First-principles data

BaIn₂Sn₉ (R3̄m); r2SCAN; unit-cell volume (hexagonal axes, 36 atoms) 1103 Å³
Heusler Co₂NiGe (Fm3̄m); PET-OMat-S (machine-learned potential); cell volume V (16 atoms) 181.7 Å³; volume per atom 11.36 Å³
GeZrO₄ (P4/nbm); PBE; volume of the unit cell (Z = 2) 127.1 Å³
Ta₂W₂C₃Si (C2/m); PET-MAD-S 1.6 (machine-learned potential); volume of the conventional unit cell (Z = 2) 194.6 Å³; volume per atom 12.17 Å³
GeGaSbTe₄ (R3m); rev-vdW-DF2; unit-cell volume (hexagonal axes) 606.8 Å³; number of formula units Z 3
CsK2BiF6 (R3); PBEsol; unit cell volume (hexagonal axes, 30 atoms) 654.1 Å³
Na (Im3̄m); optB86b-vdW; volume of the conventional unit cell 73.14 Å³; number of atoms in the cell 2
PbCd4Se5 (R3m); PBEsol; unit cell volume (hexagonal axes, 30 atoms) 901.7 Å³
cubic double perovskite Ba₂DyOsO₆; r2SCAN; volume of the conventional unit cell 586.8 Å³; number of formula units Z 4
Cs₂LiGaF₆ (Fm3̄m); PBEsol; conventional cell volume (Z = 4) 612.7 Å³; volume per atom 15.32 Å³
V₄C (I4₁/amd); PET-OMAD-S (machine-learned potential); unit cell volume (Z = 4) 229.7 Å³
1T-PtS₂; OFR2; unit cell volume (Z = 1) 57.72 Å³
Cs₄BiSbCl₁₂ (R3̄m); r²SCAN+rVV10; volume of the conventional unit cell (hexagonal axes, Z = 3) 1702 Å³
LiBaAs (P4/nmm); vdW-DF3-opt1; unit-cell volume 153.8 Å³; number of atoms in the cell 6
CaInZnSi2 (I-4m2); mBEEF; volume of the conventional unit cell (10 atoms) 208.7 Å³
low-temperature GeS₂ (Fdd2); r²SCAN+rVV10; unit cell volume 1824 Å³; number of atoms in the cell 72; volume per atom 25.33 Å³
HgZn₇S₆Te₂ (P3m1); PBEsol; unit cell volume 352.1 Å³; number of formula units Z 1
Pt₃PdGeSi₃ (Pm); LDA; unit cell volume 119.6 Å³; number of atoms in the cell 8
HfZrTa₂V₄Ge₄ (I4mm); vdW-DF3-opt2; unit cell volume 376.2 Å³; number of atoms in the cell 24
LaPd₂VO₆ (Pnma); r2SCAN; volume of the unit cell (Z = 4) 573.2 Å³; volume per atom 14.33 Å³
Ra₃Ga₂O₅Br₂ (I4/mmm); r²SCAN+rVV10; volume of the conventional unit cell (24 atoms) 455.8 Å³
Sn₂Si₃ (Imm2); PET-OMat-S (machine-learned potential); volume of the unit cell 522.6 Å³; number of formula units Z 4; volume per atom 26.13 Å³
CoAlCl₆ (C2); r²SCAN+rVV10; unit cell volume (Z = 2) 333.3 Å³; volume per atom 20.83 Å³
Ni5SiP (P4/mmm); HSE06; unit-cell volume 75.95 Å³; number of atoms in the cell 7